DFT results

Crystal; Space group; Method; Remark; Net moment per formula unit [μB]
Hg₂MnI₆; P4₂/nmc; r²SCAN+U+rVV10; -; 0.00
BiZr2O2; I4/mmm; r²SCAN; -; 0.00
scandium monotelluride; Fm3̄m; r²SCAN; -; 0.00
K₃CoBr₆; P2₁/c; r²SCAN+U+rVV10; -; 0.00
ScMnCo; P4mm; r²SCAN; the magnetic order is undecided; 0.00
GdHg; Pm-3m; r²SCAN; -; 7.81
Ni₉Ga₂Sb; P4/mmm; r²SCAN; -; 0.00
MnFe₇; Fm3̄m; r²SCAN; -; 23.39